First-principles data

| Formula | Space group | Theory | Remark | Result |
|---|---|---|---|---|
| CoPtB | Fmmm | PET-OMat-S (machine-learned potential) | doubtful: it relaxed to a cell whose proportions differ from the given one's by over 8% | unit-cell volume 260.9 Å³; number of atoms in the cell 24 |
| hexagonal-diamond germanium | - | WC | - | unit cell volume 94.02 Å³; number of atoms in the cell 4; volume per atom 23.51 Å³ |
| RbNaMg2Sb2 | P4mm | DFT (PBEsol) | - | volume of the conventional unit cell 186.6 Å³; number of formula units Z 1 |
| Co2Cu | P4/mmm | PET-OMat-S (machine-learned potential) | - | unit-cell volume (Z = 1) 40.96 Å³ |
| Zr6RuSb2 | P-6 | DFT (r2SCAN) | - | unit cell volume 198.9 Å³; number of formula units Z 1 |
| WRe3Ir2Al4 | P4mm | DFT (r2SCAN) | - | unit cell volume (Z = 1) 140.8 Å³ |
| B2 indium(III) phosphide | - | DFT (PBEsol) | - | unit cell volume 38.96 Å³; number of atoms in the cell 2; volume per atom 19.48 Å³ |
| TiNb3O6 | R-3 | DFT (r2SCAN) | - | unit cell volume (hexagonal axes) 784.2 Å³; number of formula units Z 6 |
| Sc2SbO2 | I4/mmm | DFT (PBEsol) | - | cell volume 162.0 Å³; number of formula units Z 2; volume per atom 16.20 Å³ |
| GeFBr | C2/m | DFT (LDA) | - | conventional cell volume 252.0 Å³; number of atoms in the cell 12 |
| Na8GeP4 | Fd-3m | DFT (r2SCAN) | - | volume of the conventional unit cell 2393 Å³; number of atoms in the cell 104 |
| barium hydride nitride | P63/mmc | r2SCAN+rVV10 | - | volume of the unit cell 180.6 Å³; number of formula units Z 2; volume per atom 22.57 Å³ |
| Ba2UPuO6 | I4/m | r2SCAN+U | - | cell volume V (Z = 2) 342.4 Å³ |
| Y2ZnRuO6 | P21/m | DFT (r2SCAN) | - | volume of the conventional unit cell (20 atoms) 231.2 Å³ |
| Ag16Cd7NiSi8O32 | C2 | DFT (r2SCAN) | - | cell volume V 1682 Å³; number of formula units Z 2 |
| antifluorite Rb2Se | Fm-3m | SevenNet-0 (machine-learned potential) | - | unit cell volume 537.4 Å³; number of atoms in the cell 12 |